First-principles data

When a Zn monovacancy (V_Zn) in monoclinic As2 Mg1 O8 Zn2 (#14) is calculated with r2SCAN with HSE06 band edges (remark: further charges may be stable), the zero-phonon line for electron capture in charge state -1 is 2.57 eV, the lattice relaxation energy for electron capture by the -1 charge state is 1.34 eV, the avg. phonon energy (e⁻ capture at q = -1) is 65 meV, the lower-bound Huang-Rhys factor for capture of an electron by the defect with charge -1 is 20.4, the classical energy barrier to non-radiative electron capture by the defect in charge state -1 is 0.28 eV and the emission peak energy for radiative electron capture in charge state -1 is 1.23 eV.
We ran r2SCAN with HSE06 band edges on a H interstitial (H_i) in pyrite-type SiN2 and found that its zero-phonon line for electron capture in charge state +1 is 3.98 eV and its lattice relaxation energy for electron capture by the +1 charge state is 3.41 eV.
When K vacancy in KNa2P3O9 (P-1) is calculated with r2SCAN with HSE06 band edges (remark: further charges may be stable), the zero-phonon line for electron capture in charge state 0 is 5.23 eV, the lattice relaxation energy for electron capture by the 0 charge state is 1.61 eV, the avg. phonon energy (e⁻ capture at q = 0) is 77 meV, the lower-bound Huang-Rhys factor for capture of an electron by the defect with charge 0 is 20.9, the classical energy barrier to non-radiative electron capture by the defect in charge state 0 is 2.04 eV and the emission peak energy for radiative electron capture in charge state 0 is 3.62 eV.
We ran r2SCAN+rVV10 with HSE06 band edges on substitutional Mg on the Cu site (Mg_Cu) in tetragonal Cu1 Ge1 In1 Se4 (#82) and found that its ZPL position for hole capture by a center of charge -1 is 1.29 eV, its relaxation energy E_rel (hole capture, initial charge -1) is 0.48 eV, its average phonon energy for hole capture in charge state -1 is 14 meV, its lower bound on the HR factor for hole capture at charge -1 is 34.9, its classical nonradiative hole-trapping barrier (defect charge -1 before capture) is 0.34 eV and its emission maximum assuming radiative hole capture by a center of charge -1 is 0.81 eV.
We ran r2SCAN with HSE06 band edges on substitutional N on the O site (N_O) in sanbornite (barium disilicate) (site 4c at 0.34 0.25 0.04) (remark: further charges may be stable) and found that its zero-phonon line for electron capture in charge state 0 is 4.02 eV, its lattice relaxation energy for electron capture by the 0 charge state is 1.29 eV, its avg. phonon energy (e⁻ capture at q = 0) is 85 meV, its lower-bound Huang-Rhys factor for capture of an electron by the defect with charge 0 is 15.2, its classical energy barrier to non-radiative electron capture by the defect in charge state 0 is 1.44 eV and its emission peak energy for radiative electron capture in charge state 0 is 2.73 eV.
When a F self-interstitial (F_i) in tetragonal silver hexafluorotitanate (Ag2TiF6) (#136) is calculated with r2SCAN with HSE06 band edges (remark: further charges may be stable; Its formation energy is below zero at every Fermi level, so either the crystal takes up this defect in bulk, or a competing phase that would limit it isn't listed), the zero-phonon line for electron capture in charge state 0 is 2.58 eV, the lattice relaxation energy for electron capture by the 0 charge state is 1.01 eV, the avg. phonon energy (e⁻ capture at q = 0) is 48 meV, the lower-bound Huang-Rhys factor for capture of an electron by the defect with charge 0 is 21.1, the classical energy barrier to non-radiative electron capture by the defect in charge state 0 is 0.61 eV and the emission peak energy for radiative electron capture in charge state 0 is 1.57 eV.
When substitutional Ce on the Na site (Ce_Na) in cubic Na3 O3 Sb1 (#217) is calculated with r2SCAN with HSE06 band edges, the ZPL position for hole capture by a center of charge +1 is 2.08 eV, the relaxation energy E_rel (hole capture, initial charge +1) is 0.39 eV, the average phonon energy for hole capture in charge state +1 is 68 meV, the lower bound on the HR factor for hole capture at charge +1 is 5.7 and the emission maximum assuming radiative hole capture by a center of charge +1 is 1.69 eV.
We ran r2SCAN with HSE06 band edges on substitutional S on the F site (S_F) in monoclinic F2 Ge2 Ho3 Li1 O8 (#15) (remark: further charges may be stable) and found that its zero-phonon line for electron capture in charge state 0 is 3.53 eV, its lattice relaxation energy for electron capture by the 0 charge state is 1.22 eV, its avg. phonon energy (e⁻ capture at q = 0) is 52 meV, its lower-bound Huang-Rhys factor for capture of an electron by the defect with charge 0 is 23.4 and its emission peak energy for radiative electron capture in charge state 0 is 2.31 eV.
We ran r2SCAN with HSE06 band edges on a F-on-N antisite defect (F_N) in orthorhombic B1 F1 N2 Sr2 (#62) (site 4c at 0.32 0.25 0.73) (remark: further charges may be stable) and found that its zero-phonon line for electron capture in charge state +2 is 2.77 eV, its lattice relaxation energy for electron capture by the +2 charge state is 2.03 eV, its avg. phonon energy (e⁻ capture at q = +2) is 32 meV, its lower-bound Huang-Rhys factor for capture of an electron by the defect with charge +2 is 63.8 and its classical energy barrier to non-radiative electron capture by the defect in charge state +2 is 0.07 eV.
When O on S's site in KTaS5 (P21/c) (site 4e at 0.2 0.22 0.81) is calculated with r2SCAN with HSE06 band edges, the ZPL position for hole capture by a center of charge -2 is 1.43 eV, the relaxation energy E_rel (hole capture, initial charge -2) is 0.29 eV, the average phonon energy for hole capture in charge state -2 is 26 meV, the classical nonradiative hole-trapping barrier (defect charge -2 before capture) is 1.10 eV, the emission maximum assuming radiative hole capture by a center of charge -2 is 1.14 eV and the emission linewidth at 300 K for hole capture by the -2 charge state is 0.30 eV.
When a Cd-on-Sb antisite defect (Cd_Sb) in chalcopyrite CdSiSb2 is calculated with r2SCAN+rVV10 with HSE06 band edges, the zero-phonon line for electron capture in charge state 0 is 0.53 eV, the lattice relaxation energy for electron capture by the 0 charge state is 0.30 eV, the avg. phonon energy (e⁻ capture at q = 0) is 13 meV, the lower-bound Huang-Rhys factor for capture of an electron by the defect with charge 0 is 23.2 and the classical energy barrier to non-radiative electron capture by the defect in charge state 0 is 0.04 eV.
We ran r2SCAN with HSE06 band edges on substitutional Sn on the Bi site (Sn_Bi) in δ-BiBO and found that its zero-phonon line for electron capture in charge state 0 is 3.12 eV, its lattice relaxation energy for electron capture by the 0 charge state is 1.24 eV, its avg. phonon energy (e⁻ capture at q = 0) is 78 meV, its classical energy barrier to non-radiative electron capture by the defect in charge state 0 is 0.71 eV, its emission peak energy for radiative electron capture in charge state 0 is 1.88 eV and its luminescence band width at 300 K for capture of an electron by the defect with charge 0 is 0.77 eV.
When an In monovacancy (V_In) in chalcopyrite silver indium telluride is calculated with r2SCAN+rVV10 with HSE06 band edges (remark: further charges may be stable), the ZPL position for hole capture by a center of charge -3 is 0.62 eV, the relaxation energy E_rel (hole capture, initial charge -3) is 0.04 eV, the emission maximum assuming radiative hole capture by a center of charge -3 is 0.58 eV and the emission linewidth at 300 K for hole capture by the -3 charge state is 0.11 eV.
When an As monovacancy (V_As) in tetragonal As2 O1 Sr4 (#139) is calculated with r2SCAN+rVV10 with HSE06 band edges (remark: further charges may be stable), the zero-phonon line for electron capture in charge state +2 is 0.92 eV, the lattice relaxation energy for electron capture by the +2 charge state is 0.44 eV, the avg. phonon energy (e⁻ capture at q = +2) is 26 meV, the lower-bound Huang-Rhys factor for capture of an electron by the defect with charge +2 is 17.2, the classical energy barrier to non-radiative electron capture by the defect in charge state +2 is 0.13 eV and the emission peak energy for radiative electron capture in charge state +2 is 0.48 eV.
We ran r2SCAN with HSE06 band edges on substitutional Al on the Ti site (Al_Ti) in normal spinel magnesium orthotitanate (remark: further charges may be stable) and found that its zero-phonon line for electron capture in charge state 0 is 4.43 eV, its lattice relaxation energy for electron capture by the 0 charge state is 1.33 eV, its avg. phonon energy (e⁻ capture at q = 0) is 63 meV, its lower-bound Huang-Rhys factor for capture of an electron by the defect with charge 0 is 21.2, its classical energy barrier to non-radiative electron capture by the defect in charge state 0 is 1.81 eV and its emission peak energy for radiative electron capture in charge state 0 is 3.10 eV.
We ran r2SCAN with HSE06 band edges on substitutional Cr on the Sn site (Cr_Sn) in orthorhombic O20 Sn7 Ti3 (#65) (site 4l at 0 0.5 0.1) and found that its zero-phonon line for electron capture in charge state 0 is 1.97 eV, its lattice relaxation energy for electron capture by the 0 charge state is 0.79 eV, its avg. phonon energy (e⁻ capture at q = 0) is 78 meV, its lower-bound Huang-Rhys factor for capture of an electron by the defect with charge 0 is 10.0, its classical energy barrier to non-radiative electron capture by the defect in charge state 0 is 0.44 eV and its emission peak energy for radiative electron capture in charge state 0 is 1.18 eV.
When a Cu-on-Si antisite defect (Cu_Si) in hexagonal Cu1 Se7 Si1 Tb3 (#173) is calculated with r2SCAN with HSE06 band edges, the ZPL position for hole capture by a center of charge -3 is 1.34 eV.
We ran r2SCAN+rVV10 with HSE06 band edges on a Nb monovacancy (V_Nb) in orthorhombic Cl9 Cs5 Nb2 S4 (#71) (remark: further charges may be stable) and found that its ZPL position for hole capture by a center of charge -2 is 1.39 eV, its relaxation energy E_rel (hole capture, initial charge -2) is 0.82 eV, its average phonon energy for hole capture in charge state -2 is 15 meV, its lower bound on the HR factor for hole capture at charge -2 is 53.6, its classical nonradiative hole-trapping barrier (defect charge -2 before capture) is 0.10 eV and its emission maximum assuming radiative hole capture by a center of charge -2 is 0.57 eV.
When substitutional Al on the Si site (Al_Si) in β-silicon nitride (#176) is calculated with DD-RSH-CAM (remark: further charges may be stable), the zero-phonon line for electron capture in charge state 0 is 5.50 eV, the lattice relaxation energy for electron capture by the 0 charge state is 1.05 eV, the avg. phonon energy (e⁻ capture at q = 0) is 87 meV, the lower-bound Huang-Rhys factor for capture of an electron by the defect with charge 0 is 12.0, the classical energy barrier to non-radiative electron capture by the defect in charge state 0 is 4.75 eV and the emission peak energy for radiative electron capture in charge state 0 is 4.46 eV.
We ran r2SCAN with HSE06 band edges on an In-on-S antisite defect (In_S) in rhombohedral In1 S6 Sc3 (#146) (site 9b at 0.01 0.31 0.1) (remark: further charges may be stable) and found that its ZPL position for hole capture by a center of charge +2 is 1.53 eV, its relaxation energy E_rel (hole capture, initial charge +2) is 0.46 eV, its average phonon energy for hole capture in charge state +2 is 28 meV, its lower bound on the HR factor for hole capture at charge +2 is 16.6, its classical nonradiative hole-trapping barrier (defect charge +2 before capture) is 0.62 eV and its emission maximum assuming radiative hole capture by a center of charge +2 is 1.07 eV.
When Re on Mo's site in Mg2Mo3O8 (P63mc) is calculated with r2SCAN with HSE06 band edges (remark: further charges may be stable), the ZPL position for hole capture by a center of charge 0 is 1.59 eV, the relaxation energy E_rel (hole capture, initial charge 0) is 0.49 eV, the average phonon energy for hole capture in charge state 0 is 72 meV, the lower bound on the HR factor for hole capture at charge 0 is 6.8, the classical nonradiative hole-trapping barrier (defect charge 0 before capture) is 0.62 eV and the emission maximum assuming radiative hole capture by a center of charge 0 is 1.10 eV.
When substitutional Si on the N site (Si_N) in trigonal Ba3 N8 O6 P6 (#147) (site 6g at 0.02 0.33 0.4) is calculated with r2SCAN with HSE06 band edges, the ZPL position for hole capture by a center of charge -1 is 3.12 eV, the relaxation energy E_rel (hole capture, initial charge -1) is 0.78 eV, the average phonon energy for hole capture in charge state -1 is 82 meV, the lower bound on the HR factor for hole capture at charge -1 is 9.5 and the emission maximum assuming radiative hole capture by a center of charge -1 is 2.34 eV.
When substitutional Ni on the Mg site (Ni_Mg) in chalcopyrite magnesium silicon arsenide is calculated with r2SCAN with HSE06 band edges, the ZPL position for hole capture by a center of charge -1 is 1.06 eV, the relaxation energy E_rel (hole capture, initial charge -1) is 0.18 eV, the average phonon energy for hole capture in charge state -1 is 26 meV, the lower bound on the HR factor for hole capture at charge -1 is 7.0, the classical nonradiative hole-trapping barrier (defect charge -1 before capture) is 1.09 eV and the emission maximum assuming radiative hole capture by a center of charge -1 is 0.88 eV.
When interstitial Pt in zinc-blende InP (F-43m) is calculated with DD-RSH-CAM (remark: further charges may be stable), the zero-phonon line for electron capture in charge state +1 is 0.97 eV, the lattice relaxation energy for electron capture by the +1 charge state is 0.19 eV, the avg. phonon energy (e⁻ capture at q = +1) is 26 meV, the lower-bound Huang-Rhys factor for capture of an electron by the defect with charge +1 is 7.4, the classical energy barrier to non-radiative electron capture by the defect in charge state +1 is 0.77 eV and the emission peak energy for radiative electron capture in charge state +1 is 0.77 eV.